According to r²SCAN shifted to the HSE06 gap, CaSeO4 (P6422) has an absorption threshold for vertical transitions at α = 1 μm⁻¹ of 6.69 eV, a computed offset of the absorption onset above the band gap of 0.70 eV, an absorption threshold for vertical transitions at α = 10 μm⁻¹ of 7.07 eV, a 589 nm absorption coefficient due to k-conserving transitions of 0.00 per μm and a η<sub>max</sub> of an ideal 0.5 μm thick solar cell (direct transitions only) of 0.0 %.

According to r²SCAN+rVV10 shifted to the HSE06 gap, K3Ag3MgBr8 (R-3m) has an absorption threshold for vertical transitions at α = 1 μm⁻¹ of 4.66 eV, a computed offset of the absorption onset above the band gap of 0.80 eV, an absorption threshold for vertical transitions at α = 10 μm⁻¹ of 5.55 eV, a 589 nm absorption coefficient due to k-conserving transitions of 0.00 per μm and a η<sub>max</sub> of an ideal 0.5 μm thick solar cell (direct transitions only) of 0.0 %.

At the r²SCAN shifted to the HSE06 gap level, Tutton salt Rb<sub>2</sub>Mg(SeO<sub>4</sub>)<sub>2</sub>·6H<sub>2</sub>O shows an absorption threshold for vertical transitions at α = 1 μm⁻¹ of 6.85 eV, a computed offset of the absorption onset above the band gap of 0.61 eV, an absorption threshold for vertical transitions at α = 10 μm⁻¹ of 7.38 eV, a 589 nm absorption coefficient due to k-conserving transitions of 0.00 per μm and a η<sub>max</sub> of an ideal 0.5 μm thick solar cell (direct transitions only) of 0.0 %.

At the r²SCAN+rVV10 shifted to the HSE06 gap level, hexagonal ScH<sub>2</sub>Cl<sub>3</sub> (P6<sub>3</sub>/mmc) shows an absorption threshold for vertical transitions at α = 1 μm⁻¹ of 4.37 eV, a computed offset of the absorption onset above the band gap of 0.43 eV, an absorption threshold for vertical transitions at α = 10 μm⁻¹ of 4.83 eV, a 589 nm absorption coefficient due to k-conserving transitions of 0.00 per μm and a η<sub>max</sub> of an ideal 0.5 μm thick solar cell (direct transitions only) of 0.0 %.

At the r²SCAN+U shifted to the HSE06 gap level, rhombohedral La<sub>2</sub>NiTiO<sub>6</sub> (R-3) shows an absorption threshold for vertical transitions at α = 1 μm⁻¹ of 4.61 eV, a computed offset of the absorption onset above the band gap of 0.06 eV, an absorption threshold for vertical transitions at α = 10 μm⁻¹ of 4.70 eV, a 589 nm absorption coefficient due to k-conserving transitions of 0.00 per μm and a η<sub>max</sub> of an ideal 0.5 μm thick solar cell (direct transitions only) of 0.0 %.

According to r²SCAN+U shifted to the HSE06 gap, rhombohedral MnGe(BO<sub>3</sub>)<sub>2</sub> (R-3) has an absorption threshold for vertical transitions at α = 1 μm⁻¹ of 5.31 eV, a computed offset of the absorption onset above the band gap of 0.23 eV, an absorption threshold for vertical transitions at α = 10 μm⁻¹ of 6.15 eV, a 589 nm absorption coefficient due to k-conserving transitions of 0.00 per μm and a η<sub>max</sub> of an ideal 0.5 μm thick solar cell (direct transitions only) of 0.0 %.

According to r²SCAN+rVV10 shifted to the HSE06 gap, monoclinic YBr<sub>2</sub>Cl (C2/m) has an absorption threshold for vertical transitions at α = 1 μm⁻¹ of 5.28 eV, a computed offset of the absorption onset above the band gap of 0.29 eV, an absorption threshold for vertical transitions at α = 10 μm⁻¹ of 5.51 eV, a 589 nm absorption coefficient due to k-conserving transitions of 0.00 per μm and a η<sub>max</sub> of an ideal 0.5 μm thick solar cell (direct transitions only) of 0.0 %.

At the r²SCAN+rVV10 shifted to the HSE06 gap level, monoclinic C<sub>8</sub>H<sub>4</sub>N<sub>8</sub>Tl<sub>2</sub> (C2/c) shows an absorption threshold for vertical transitions at α = 1 μm⁻¹ of 3.92 eV, a computed offset of the absorption onset above the band gap of 0.08 eV, an absorption threshold for vertical transitions at α = 10 μm⁻¹ of 3.92 eV, a 589 nm absorption coefficient due to k-conserving transitions of 0.00 per μm and a η<sub>max</sub> of an ideal 0.5 μm thick solar cell (direct transitions only) of 0.1 %.

According to r²SCAN shifted to the HSE06 gap, orthorhombic CsCaScF<sub>6</sub> (Imma) has an absorption threshold for vertical transitions at α = 1 μm⁻¹ of 8.49 eV, a computed offset of the absorption onset above the band gap of 0.12 eV, an absorption threshold for vertical transitions at α = 10 μm⁻¹ of 8.93 eV, a 589 nm absorption coefficient due to k-conserving transitions of 0.00 per μm and a η<sub>max</sub> of an ideal 0.5 μm thick solar cell (direct transitions only) of 0.0 %.

At the r²SCAN+U+rVV10 shifted to the HSE06 gap level, NiC4O4·6H2O (P21/c) shows an absorption threshold for vertical transitions at α = 1 μm⁻¹ of 4.99 eV, a computed offset of the absorption onset above the band gap of 0.53 eV, an absorption threshold for vertical transitions at α = 10 μm⁻¹ of 5.45 eV, a 589 nm absorption coefficient due to k-conserving transitions of 0.00 per μm and a η<sub>max</sub> of an ideal 0.5 μm thick solar cell (direct transitions only) of 0.0 %.

According to r²SCAN shifted to the HSE06 gap, Ba2SnS3F2 (Pnma) has an absorption threshold for vertical transitions at α = 1 μm⁻¹ of 3.47 eV, a computed offset of the absorption onset above the band gap of 0.01 eV, an absorption threshold for vertical transitions at α = 10 μm⁻¹ of 4.04 eV, a 589 nm absorption coefficient due to k-conserving transitions of 0.00 per μm and a η<sub>max</sub> of an ideal 0.5 μm thick solar cell (direct transitions only) of 1.4 %.

At the r²SCAN shifted to the HSE06 gap level, monoclinic Sr<sub>2</sub>CePuO<sub>6</sub> (P2<sub>1</sub>/c) shows an absorption threshold for vertical transitions at α = 1 μm⁻¹ of 3.25 eV, a computed offset of the absorption onset above the band gap of 0.20 eV, an absorption threshold for vertical transitions at α = 10 μm⁻¹ of 3.42 eV, a 589 nm absorption coefficient due to k-conserving transitions of 0.00 per μm and a η<sub>max</sub> of an ideal 0.5 μm thick solar cell (direct transitions only) of 2.8 %.

According to r²SCAN shifted to the HSE06 gap, tetragonal Li<sub>2</sub>Cu<sub>2</sub>TiS<sub>4</sub> (I-42m) has an absorption threshold for vertical transitions at α = 1 μm⁻¹ of 3.18 eV, a computed offset of the absorption onset above the band gap of 0.45 eV, an absorption threshold for vertical transitions at α = 10 μm⁻¹ of 3.29 eV, a 589 nm absorption coefficient due to k-conserving transitions of 0.00 per μm and a η<sub>max</sub> of an ideal 0.5 μm thick solar cell (direct transitions only) of 2.9 %.

At the r²SCAN shifted to the HSE06 gap level, monoclinic Na<sub>3</sub>SnSi<sub>3</sub>O<sub>9</sub>F (C2/m) shows an absorption threshold for vertical transitions at α = 1 μm⁻¹ of 6.68 eV, a computed offset of the absorption onset above the band gap of 0.70 eV, an absorption threshold for vertical transitions at α = 10 μm⁻¹ of 7.32 eV, a 589 nm absorption coefficient due to k-conserving transitions of 0.00 per μm and a η<sub>max</sub> of an ideal 0.5 μm thick solar cell (direct transitions only) of 0.0 %.

At the r²SCAN+rVV10 shifted to the HSE06 gap level, triclinic C<sub>20</sub>H<sub>14</sub>F<sub>4</sub>O<sub>4</sub> (P-1) shows an absorption threshold for vertical transitions at α = 1 μm⁻¹ of 3.54 eV, a computed offset of the absorption onset above the band gap of 0.12 eV, an absorption threshold for vertical transitions at α = 10 μm⁻¹ of 3.62 eV, a 589 nm absorption coefficient due to k-conserving transitions of 0.00 per μm and a η<sub>max</sub> of an ideal 0.5 μm thick solar cell (direct transitions only) of 1.2 %.

According to r²SCAN+rVV10 shifted to the HSE06 gap, tetragonal AlPS<sub>4</sub> (P-42c) has an absorption threshold for vertical transitions at α = 1 μm⁻¹ of 4.15 eV, a computed offset of the absorption onset above the band gap of 0.42 eV, an absorption threshold for vertical transitions at α = 10 μm⁻¹ of 4.26 eV, a 589 nm absorption coefficient due to k-conserving transitions of 0.00 per μm and a η<sub>max</sub> of an ideal 0.5 μm thick solar cell (direct transitions only) of 0.0 %.

At the r²SCAN+rVV10 shifted to the HSE06 gap level, triclinic C<sub>8</sub>H<sub>5</sub>CuN<sub>7</sub>O<sub>2</sub> (P-1) shows an absorption threshold for vertical transitions at α = 1 μm⁻¹ of 3.71 eV, a computed offset of the absorption onset above the band gap of 0.44 eV, an absorption threshold for vertical transitions at α = 10 μm⁻¹ of 4.98 eV, a 589 nm absorption coefficient due to k-conserving transitions of 0.00 per μm and a η<sub>max</sub> of an ideal 0.5 μm thick solar cell (direct transitions only) of 0.4 %.

At the r²SCAN+rVV10 shifted to the HSE06 gap level, rhombohedral ordered Cs<sub>0.5</sub>Na<sub>0.5</sub>AlBr<sub>4</sub> (R-3) shows an absorption threshold for vertical transitions at α = 1 μm⁻¹ of 5.80 eV, a computed offset of the absorption onset above the band gap of 0.14 eV, an absorption threshold for vertical transitions at α = 10 μm⁻¹ of 6.49 eV, a 589 nm absorption coefficient due to k-conserving transitions of 0.00 per μm and a η<sub>max</sub> of an ideal 0.5 μm thick solar cell (direct transitions only) of 0.0 %.

At the r²SCAN shifted to the HSE06 gap level, orthorhombic LaMg<sub>2</sub>TaN<sub>4</sub> (Pmn2<sub>1</sub>) shows an absorption threshold for vertical transitions at α = 1 μm⁻¹ of 4.16 eV, a computed offset of the absorption onset above the band gap of 0.73 eV, an absorption threshold for vertical transitions at α = 10 μm⁻¹ of 4.47 eV, a 589 nm absorption coefficient due to k-conserving transitions of 0.00 per μm and a η<sub>max</sub> of an ideal 0.5 μm thick solar cell (direct transitions only) of 0.0 %.

At the r²SCAN shifted to the HSE06 gap level, tetragonal Li<sub>2</sub>SrZrO<sub>4</sub> (I-42m) shows an absorption threshold for vertical transitions at α = 1 μm⁻¹ of 6.69 eV, a computed offset of the absorption onset above the band gap of 0.65 eV, an absorption threshold for vertical transitions at α = 10 μm⁻¹ of 7.03 eV, a 589 nm absorption coefficient due to k-conserving transitions of 0.00 per μm and a η<sub>max</sub> of an ideal 0.5 μm thick solar cell (direct transitions only) of 0.0 %.

According to r²SCAN+rVV10 shifted to the HSE06 gap, monoclinic C<sub>8</sub>H<sub>2</sub>Cl<sub>5</sub>N (P2<sub>1</sub>/m) has an absorption threshold for vertical transitions at α = 1 μm⁻¹ of 3.73 eV, a computed offset of the absorption onset above the band gap of 0.26 eV, an absorption threshold for vertical transitions at α = 10 μm⁻¹ of 3.99 eV, a 589 nm absorption coefficient due to k-conserving transitions of 0.00 per μm and a η<sub>max</sub> of an ideal 0.5 μm thick solar cell (direct transitions only) of 0.7 %.

According to r²SCAN+rVV10 shifted to the HSE06 gap, tetragonal K<sub>3</sub>Sr<sub>2</sub>Cl<sub>7</sub> (I4/mmm) has an absorption threshold for vertical transitions at α = 1 μm⁻¹ of 5.88 eV, a computed offset of the absorption onset above the band gap of 0.19 eV, an absorption threshold for vertical transitions at α = 10 μm⁻¹ of 7.09 eV, a 589 nm absorption coefficient due to k-conserving transitions of 0.00 per μm and a η<sub>max</sub> of an ideal 0.5 μm thick solar cell (direct transitions only) of 0.0 %.

According to r²SCAN shifted to the HSE06 gap, Sr5(AsO4)3F (P63/m) has an absorption threshold for vertical transitions at α = 1 μm⁻¹ of 6.46 eV, a computed offset of the absorption onset above the band gap of 0.37 eV, an absorption threshold for vertical transitions at α = 10 μm⁻¹ of 7.00 eV, a 589 nm absorption coefficient due to k-conserving transitions of 0.00 per μm and a η<sub>max</sub> of an ideal 0.5 μm thick solar cell (direct transitions only) of 0.0 %.

At the r²SCAN shifted to the HSE06 gap level, orthorhombic Ge<sub>2</sub>Ta<sub>2</sub>O<sub>7</sub> (Cmc2<sub>1</sub>) shows an absorption threshold for vertical transitions at α = 1 μm⁻¹ of 3.79 eV, a computed offset of the absorption onset above the band gap of 0.83 eV, an absorption threshold for vertical transitions at α = 10 μm⁻¹ of 4.34 eV, a 589 nm absorption coefficient due to k-conserving transitions of 0.00 per μm and a η<sub>max</sub> of an ideal 0.5 μm thick solar cell (direct transitions only) of 0.5 %.

According to r²SCAN+rVV10 shifted to the HSE06 gap, monoclinic C<sub>5</sub>H<sub>3</sub>CuN<sub>5</sub>O<sub>2</sub> (C2/c) has an absorption threshold for vertical transitions at α = 1 μm⁻¹ of 2.96 eV, a computed offset of the absorption onset above the band gap of 0.00 eV, an absorption threshold for vertical transitions at α = 10 μm⁻¹ of 3.43 eV, a 589 nm absorption coefficient due to k-conserving transitions of 0.00 per μm and a η<sub>max</sub> of an ideal 0.5 μm thick solar cell (direct transitions only) of 3.6 %.

At the r²SCAN+rVV10 shifted to the HSE06 gap level, rhombohedral ordered Rb<sub>0.5</sub>Na<sub>0.5</sub>CdBr<sub>3</sub> (R3) shows an absorption threshold for vertical transitions at α = 1 μm⁻¹ of 3.08 eV, a computed offset of the absorption onset above the band gap of 0.26 eV, an absorption threshold for vertical transitions at α = 10 μm⁻¹ of 3.92 eV, a 589 nm absorption coefficient due to k-conserving transitions of 0.00 per μm and a η<sub>max</sub> of an ideal 0.5 μm thick solar cell (direct transitions only) of 3.4 %.

According to r²SCAN shifted to the HSE06 gap, orthorhombic NaLiZnP<sub>2</sub>O<sub>7</sub> (C222<sub>1</sub>) has an absorption threshold for vertical transitions at α = 1 μm⁻¹ of 7.25 eV, a computed offset of the absorption onset above the band gap of 0.86 eV, an absorption threshold for vertical transitions at α = 10 μm⁻¹ of 7.99 eV, a 589 nm absorption coefficient due to k-conserving transitions of 0.00 per μm and a η<sub>max</sub> of an ideal 0.5 μm thick solar cell (direct transitions only) of 0.0 %.

At the r²SCAN shifted to the HSE06 gap level, orthorhombic KGeH<sub>3</sub> (Pnma) shows an absorption threshold for vertical transitions at α = 1 μm⁻¹ of 3.79 eV, a computed offset of the absorption onset above the band gap of 0.05 eV, an absorption threshold for vertical transitions at α = 10 μm⁻¹ of 3.92 eV, a 589 nm absorption coefficient due to k-conserving transitions of 0.00 per μm and a η<sub>max</sub> of an ideal 0.5 μm thick solar cell (direct transitions only) of 0.3 %.

According to r²SCAN+U shifted to the HSE06 gap, inverse spinel NiCo<sub>2</sub>O<sub>4</sub> (Imma) has an absorption threshold for vertical transitions at α = 1 μm⁻¹ of 3.43 eV, a computed offset of the absorption onset above the band gap of 0.11 eV, an absorption threshold for vertical transitions at α = 10 μm⁻¹ of 3.59 eV, a 589 nm absorption coefficient due to k-conserving transitions of 0.00 per μm and a η<sub>max</sub> of an ideal 0.5 μm thick solar cell (direct transitions only) of 1.6 %.

At the r²SCAN+rVV10 shifted to the HSE06 gap level, monoclinic CsCdAsSe<sub>3</sub> (P2<sub>1</sub>/c) shows an absorption threshold for vertical transitions at α = 1 μm⁻¹ of 2.87 eV, a computed offset of the absorption onset above the band gap of 0.04 eV, an absorption threshold for vertical transitions at α = 10 μm⁻¹ of 3.04 eV, a 589 nm absorption coefficient due to k-conserving transitions of 0.00 per μm and a η<sub>max</sub> of an ideal 0.5 μm thick solar cell (direct transitions only) of 6.2 %.

According to r²SCAN shifted to the HSE06 gap, La2ZnPtO6 (P21/c) has an absorption threshold for vertical transitions at α = 1 μm⁻¹ of 3.81 eV, a computed offset of the absorption onset above the band gap of 0.46 eV, an absorption threshold for vertical transitions at α = 10 μm⁻¹ of 4.09 eV, a 589 nm absorption coefficient due to k-conserving transitions of 0.00 per μm and a η<sub>max</sub> of an ideal 0.5 μm thick solar cell (direct transitions only) of 0.5 %.

At the r²SCAN+U shifted to the HSE06 gap level, trigonal Rb<sub>3</sub>CaMn<sub>2</sub>F<sub>9</sub> (P-3m1) shows an absorption threshold for vertical transitions at α = 1 μm⁻¹ of 6.82 eV, a computed offset of the absorption onset above the band gap of 1.32 eV, an absorption threshold for vertical transitions at α = 10 μm⁻¹ of 7.70 eV, a 589 nm absorption coefficient due to k-conserving transitions of 0.00 per μm and a η<sub>max</sub> of an ideal 0.5 μm thick solar cell (direct transitions only) of 0.0 %.